Computed values

According to PBE+D3(BJ), S₃SeW₂ (No. 156) has a volume of the conventional unit cell of 108.0 Å³ and a number of formula units Z of 1.

According to r2SCAN, AlNOZn (No. 26) has a volume of the conventional unit cell of 88.16 Å³ and a number of atoms in the cell of 8.

According to AM05, CNNb₄ (No. 65) has a volume of the conventional unit cell (12 atoms) of 165.9 Å³ and a volume per atom of 13.82 Å³.

At the PBEsol level, CN₃Nb₄ (No. 164) shows a volume of the conventional unit cell of 86.39 Å³ and a number of atoms in the cell of 8.

According to PBE, Ga₉Ni₂Pr₂Rh (No. 63) has a volume of the conventional unit cell of 958.7 Å³ and a number of atoms in the cell of 56.

According to SevenNet-l3i5 (machine-learned potential), Br₆CeCs₂ (No. 164) has a volume of the conventional unit cell of 373.2 Å³ and a number of formula units Z of 1.

According to r2SCAN, CClLaN₂ (No. 11) has a volume of the conventional unit cell of 160.8 Å³ and a number of formula units Z of 2.

At the revTPSS level, Ag₄Au₃ (No. 71) shows a volume of the conventional unit cell (Z = 2) of 234.4 Å³.

According to WC, Ca₂STe (No. 123) has a volume of the conventional unit cell of 108.9 Å³, a number of formula units Z of 1 and a volume per atom of 27.22 Å³.

According to r2SCAN, Cu₃InNi₂Sn₂ (No. 12) has a volume of the conventional unit cell of 242.9 Å³, a number of atoms in the cell of 16 and a volume per atom of 15.18 Å³.

According to r2SCAN, Cs₂Rb₂SeTe (No. 11) has a volume of the conventional unit cell of 614.8 Å³ and a number of formula units Z of 2.

At the PET-OMat-S (machine-learned potential) level, AgPd3Zn4 (R-3m) shows a volume of the conventional unit cell (hexagonal axes) of 368.3 Å³ and a number of atoms in the cell of 24.